According to r²SCAN, Mg₈RhIn₂ [Immm, no. 71] has an elastic stiffness constant C44 of 27.5 GPa, an elastic stiffness constant C55 of 17.9 GPa and an elastic stiffness constant C66 of 44.5 GPa.

According to r²SCAN, Sr6Ga5 [Immm] has an elastic stiffness constant C11 of 54.8 GPa, an elastic stiffness constant C13 of 10.9 GPa, an elastic stiffness constant C22 of 54.4 GPa, an elastic stiffness constant C23 of 14.5 GPa and an elastic stiffness constant C33 of 55.7 GPa.

According to r2SCAN+rVV10, In4Te3Se [Pmn21] (remark: elastically unstable) has an elastic stiffness constant C44 of -6.0 GPa, an elastic stiffness constant C55 of 3.9 GPa and an elastic stiffness constant C66 of -8.8 GPa.

At the r²SCAN level, Gd₃NbO₇ [Pnma, no. 62] shows an elastic stiffness constant C11 of 264 GPa, an elastic stiffness constant C12 of 119 GPa, an elastic stiffness constant C13 of 69.3 GPa, an elastic stiffness constant C22 of 272 GPa, an elastic stiffness constant C23 of 92.6 GPa and an elastic stiffness constant C33 of 164 GPa.

According to r2SCAN+rVV10, C₈H₇O₉Tb [P1̄, no. 2] has an elastic stiffness constant C24 of 2.1 GPa, an elastic stiffness constant C25 of 2.5 GPa, an elastic stiffness constant C26 of -19.5 GPa, an elastic stiffness constant C34 of 3.5 GPa, an elastic stiffness constant C35 of -0.4 GPa and an elastic stiffness constant C36 of -3.7 GPa.

According to r2SCAN+U, MgV₄O₈ [Pm, no. 6] has an elastic stiffness constant C44 of 80.7 GPa, an elastic stiffness constant C55 of 54.1 GPa, an elastic stiffness constant C66 of 71.4 GPa, an elastic stiffness constant C15 of 29.3 GPa, an elastic stiffness constant C25 of 27.2 GPa and an elastic stiffness constant C35 of 56.2 GPa.

According to r²SCAN, Ba₂Ag [C2/m, no. 12] has an elastic stiffness constant C46 of -1.2 GPa.

At the r²SCAN level, Ca₄PtZn [C2/c, no. 15] (remark: elastically unstable) shows an elastic stiffness constant C11 of 63.5 GPa, an elastic stiffness constant C12 of 11.9 GPa, an elastic stiffness constant C13 of 14.6 GPa, an elastic stiffness constant C22 of 53.8 GPa, an elastic stiffness constant C23 of 19.6 GPa and an elastic stiffness constant C33 of 56.5 GPa.

At the r²SCAN level, Y₆GeAs₂S₃ [C2/m, no. 12] shows an elastic stiffness constant C11 of 187 GPa, an elastic stiffness constant C12 of 31.6 GPa, an elastic stiffness constant C13 of 32.0 GPa, an elastic stiffness constant C22 of 158 GPa, an elastic stiffness constant C23 of 66.7 GPa and an elastic stiffness constant C33 of 154 GPa.

According to r²SCAN, La₂Al₃Ge [Pmm2, no. 25] has an elastic stiffness constant C11 of 159 GPa, an elastic stiffness constant C12 of 38.4 GPa, an elastic stiffness constant C13 of 41.8 GPa, an elastic stiffness constant C22 of 94.7 GPa, an elastic stiffness constant C23 of 38.4 GPa and an elastic stiffness constant C33 of 163 GPa.

At the r²SCAN level, Hf₂TiIrAu₂Al₃ [Amm2, no. 38] shows an elastic stiffness constant C44 of 66.5 GPa, an elastic stiffness constant C55 of 96.3 GPa and an elastic stiffness constant C66 of 105 GPa.

According to r²SCAN, HfNbNiSi₂ [C2/m, no. 12] has an elastic stiffness constant C46 of 9.1 GPa.

At the r2SCAN+rVV10 level, C₁₁H₈FeN₄O₇ [P1̄, no. 2] shows an elastic stiffness constant C45 of -0.6 GPa, an elastic stiffness constant C46 of 4.7 GPa and an elastic stiffness constant C56 of -0.4 GPa.

According to r2SCAN+rVV10, TlSbP2S6 [P21] has an elastic stiffness constant C44 of 18.1 GPa, an elastic stiffness constant C55 of 14.2 GPa, an elastic stiffness constant C66 of 11.4 GPa, an elastic stiffness constant C15 of 2.5 GPa, an elastic stiffness constant C25 of 0.0 GPa and an elastic stiffness constant C35 of 3.5 GPa.

At the r²SCAN level, Sc₃Te₂S₂ [C2/m, no. 12] shows an elastic stiffness constant C44 of 25.9 GPa, an elastic stiffness constant C55 of 47.1 GPa, an elastic stiffness constant C66 of 34.3 GPa, an elastic stiffness constant C15 of -11.9 GPa, an elastic stiffness constant C25 of -6.6 GPa and an elastic stiffness constant C35 of 20.1 GPa.

At the r²SCAN level, ordered Hf₀.₅Zr₀.₅P [P3̄m1, no. 164] shows an elastic stiffness constant C11 of 225 GPa, an elastic stiffness constant C12 of 98.0 GPa, an elastic stiffness constant C13 of 103 GPa, an elastic stiffness constant C33 of 267 GPa, an elastic stiffness constant C44 of 131 GPa and an elastic stiffness constant C14 of 0.3 GPa.

At the r²SCAN level, WIr₂Pt₄ [C2/m, no. 12] shows an elastic stiffness constant C46 of 4.4 GPa.

At the r²SCAN level, La2RhPt7P [Amm2] shows an elastic stiffness constant C11 of 297 GPa, an elastic stiffness constant C12 of 130 GPa, an elastic stiffness constant C13 of 130 GPa, an elastic stiffness constant C22 of 234 GPa, an elastic stiffness constant C23 of 140 GPa and an elastic stiffness constant C33 of 265 GPa.

According to r²SCAN, YSc₂O₄ [Cmcm, no. 63] has an elastic stiffness constant C11 of 345 GPa, an elastic stiffness constant C12 of 120 GPa, an elastic stiffness constant C13 of 105 GPa, an elastic stiffness constant C22 of 307 GPa, an elastic stiffness constant C23 of 126 GPa and an elastic stiffness constant C33 of 301 GPa.

At the r²SCAN level, Ti₂TaB₆ [P6/mmm, no. 191] shows an elastic stiffness constant C11 of 667 GPa, an elastic stiffness constant C12 of 92.6 GPa, an elastic stiffness constant C13 of 135 GPa, an elastic stiffness constant C33 of 482 GPa and an elastic stiffness constant C44 of 266 GPa.

According to r²SCAN, Pd₃PtAl₃Si [R3, no. 146] has an elastic stiffness constant C15 of -8.4 GPa.

At the r²SCAN level, Hf₂ZrNi₄Bi₄ [I4̄2m, no. 121] shows an elastic stiffness constant C11 of 195 GPa, an elastic stiffness constant C12 of 65.1 GPa, an elastic stiffness constant C13 of 63.3 GPa, an elastic stiffness constant C33 of 188 GPa, an elastic stiffness constant C44 of 55.1 GPa and an elastic stiffness constant C66 of 59.2 GPa.

At the r2SCAN+rVV10 level, C₂₀H₂₈Cd₃N₂O₂₀ [P1̄, no. 2] shows an elastic stiffness constant C24 of -7.6 GPa, an elastic stiffness constant C25 of -7.1 GPa, an elastic stiffness constant C26 of -28.8 GPa, an elastic stiffness constant C34 of -6.2 GPa, an elastic stiffness constant C35 of -11.1 GPa and an elastic stiffness constant C36 of -15.6 GPa.

At the r²SCAN level, Sc₄GeAsTe₂ [P2/m, no. 10] shows an elastic stiffness constant C46 of 14.7 GPa.

According to r²SCAN, Y₃Mg₃IrCuGa [P6̄, no. 174] has an elastic stiffness constant C11 of 99.4 GPa, an elastic stiffness constant C12 of 42.5 GPa, an elastic stiffness constant C13 of 61.3 GPa, an elastic stiffness constant C33 of 102 GPa and an elastic stiffness constant C44 of 48.7 GPa.

At the r²SCAN level, Zr₆BCl₁₄ [Cmce, no. 64] shows an elastic stiffness constant C44 of 23.5 GPa, an elastic stiffness constant C55 of 22.0 GPa and an elastic stiffness constant C66 of 11.2 GPa.

According to r²SCAN, Mg₁₄MnSn [Amm2, no. 38] has an elastic stiffness constant C44 of 22.2 GPa, an elastic stiffness constant C55 of 22.8 GPa and an elastic stiffness constant C66 of 21.6 GPa.

According to r²SCAN, Fe₂Pd₇ [Fmmm, no. 69] has an elastic stiffness constant C44 of 91.4 GPa, an elastic stiffness constant C55 of 73.3 GPa and an elastic stiffness constant C66 of 97.4 GPa.

According to r²SCAN, ordered Hf₁.₅Ti₀.₅N [Amm2, no. 38] (remark: elastically unstable) has an elastic stiffness constant C44 of -4.6 GPa, an elastic stiffness constant C55 of 142 GPa and an elastic stiffness constant C66 of 155 GPa.

At the r²SCAN level, LaNi₅P₂ [Immm, no. 71] shows an elastic stiffness constant C44 of 18.9 GPa, an elastic stiffness constant C55 of 67.6 GPa and an elastic stiffness constant C66 of 63.4 GPa.

According to r²SCAN, Al₂Te₄O₁₁ [P2₁/c, no. 14] has an elastic stiffness constant C46 of -1.0 GPa.

According to r²SCAN, La₈NiAg₂ [C2/m, no. 12] has an elastic stiffness constant C44 of 21.0 GPa, an elastic stiffness constant C55 of 12.9 GPa, an elastic stiffness constant C66 of 15.3 GPa, an elastic stiffness constant C15 of 1.8 GPa, an elastic stiffness constant C25 of 1.7 GPa and an elastic stiffness constant C35 of -7.4 GPa.